Simulation summary

* Rb₂Ba₂SbP [Cmm2, orthorhombic], element: Ba: r²SCAN+rVV10, harmonic, at constant volume isochoric heat capacity at 298 K from r2SCAN harmonic lattice dynamics 147.0 J/(mol K)
* rock salt HfN: r²SCAN, harmonic, at constant volume isochoric heat capacity at 298 K from r2SCAN harmonic lattice dynamics 39.8 J/(mol K) [measured: heat capacity = 40.4 J/(mol K)]
* Hf₂V₃Re [P6₃/mmc, hexagonal]: r²SCAN, harmonic, at constant volume isochoric heat capacity at 298 K from r2SCAN harmonic lattice dynamics 140.4 J/(mol K)
* Ga₂GeO₅ [Pnnm, orthorhombic]: r²SCAN, harmonic, at constant volume isochoric heat capacity at 298 K from r2SCAN harmonic lattice dynamics 143.2 J/(mol K)
* CoAl₃O₆ [Pc, monoclinic]: r²SCAN, harmonic, at constant volume isochoric heat capacity at 298 K from r2SCAN harmonic lattice dynamics 158 J/(mol K)
* Ag₂BeSiS₄ [I-4, tetragonal]: r²SCAN+rVV10, harmonic, at constant volume isochoric heat capacity at 298 K from r2SCAN harmonic lattice dynamics 168.8 J/(mol K)
* Mg9Zn2As4Te5 [R-3m]: r²SCAN+rVV10, harmonic, at constant volume isochoric heat capacity at 298 K from r2SCAN harmonic lattice dynamics 472 J/(mol K)
* BaTi₄O₉ [Pmmn, orthorhombic]: r²SCAN, harmonic, at constant volume isochoric heat capacity at 298 K from r2SCAN harmonic lattice dynamics 263 J/(mol K)
* Sc₇Pd₃H₈ [P4/mmm, tetragonal], element: H: r²SCAN, harmonic, at constant volume isochoric heat capacity at 298 K from r2SCAN harmonic lattice dynamics 261 J/(mol K)
* Sc3HfH8 [Pm-3m]: r²SCAN, harmonic, at constant volume isochoric heat capacity at 298 K from r2SCAN harmonic lattice dynamics 116 J/(mol K)
* ScMgAl2 [P4/mmm]: r²SCAN+rVV10, harmonic, at constant volume isochoric heat capacity at 298 K from r2SCAN harmonic lattice dynamics 89.6 J/(mol K)
* NbPt₆Ga [P4/mmm, tetragonal]: r²SCAN, harmonic, at constant volume isochoric heat capacity at 298 K from r2SCAN harmonic lattice dynamics 193.6 J/(mol K)
* Sc₄Al₂O [I4/mmm, tetragonal]: r²SCAN, harmonic, at constant volume isochoric heat capacity at 298 K from r2SCAN harmonic lattice dynamics 154.0 J/(mol K)
* Ba2AgBi [Fm-3m], element: Ag: r²SCAN+rVV10, harmonic, at constant volume isochoric heat capacity at 298 K from r2SCAN harmonic lattice dynamics 98.8 J/(mol K)
* ZrNiSi₂ [Cmcm, orthorhombic]: r²SCAN, harmonic, at constant volume isochoric heat capacity at 298 K from r2SCAN harmonic lattice dynamics 86.0 J/(mol K)
* Ga2MoO6 [P42/mnm]: r²SCAN, harmonic, at constant volume isochoric heat capacity at 298 K from r2SCAN harmonic lattice dynamics 167.4 J/(mol K)
* LiTiO₂ [P-4m2, tetragonal]: r²SCAN, harmonic, at constant volume isochoric heat capacity at 298 K from r2SCAN harmonic lattice dynamics 76.4 J/(mol K)
* SiB2CS2 [R3m]: r²SCAN+rVV10, harmonic, at constant volume isochoric heat capacity at 298 K from r2SCAN harmonic lattice dynamics 90.0 J/(mol K)
* Hf3Se2 [P63/mmc]: r²SCAN+rVV10, harmonic, at constant volume isochoric heat capacity at 298 K from r2SCAN harmonic lattice dynamics 118.5 J/(mol K)
* cotunnite-type CaH₂ [Pnma, orthorhombic]: r²SCAN, harmonic, at constant volume isochoric heat capacity at 298 K from r2SCAN harmonic lattice dynamics 37.8 J/(mol K) [measured: heat capacity = 41 J/(mol K) (298.15 K)]
* La2(CN2)3 [C2/c]: r²SCAN, harmonic, at constant volume isochoric heat capacity at 298 K from r2SCAN harmonic lattice dynamics 183 J/(mol K)
* Y₁₆SiC₇S₈ [P-1, triclinic]: r²SCAN, harmonic, at constant volume isochoric heat capacity at 298 K from r2SCAN harmonic lattice dynamics 704 J/(mol K)
* Sc₂BiO [P4/nmm, tetragonal]: r²SCAN+rVV10, harmonic, at constant volume isochoric heat capacity at 298 K from r2SCAN harmonic lattice dynamics 88.8 J/(mol K)
* K₂MgGeTe₄ [I-42m, tetragonal], element: K: r²SCAN+rVV10, harmonic, at constant volume isochoric heat capacity at 298 K from r2SCAN harmonic lattice dynamics 192.8 J/(mol K)